Within r²SCAN, spinel Cd2SiO4 (temperature: 300, carriers: electrons, doping: 19) is found to have an electron mobility μ_e at room temperature along the second-highest-mobility axis (AMSET) of 127 cm²/Vs, a POP share of the total electron scattering rate at room temperature (pure crystal) of 98 %, a 1/τ_POP (electrons, pure crystal, 300 K) of 44.8 per ps, a conduction-band deformation potential of 7.2 eV, an electronic dielectric constant supplied to AMSET of 3.9 and a zero-frequency dielectric constant ε(0) given to AMSET of 10.3.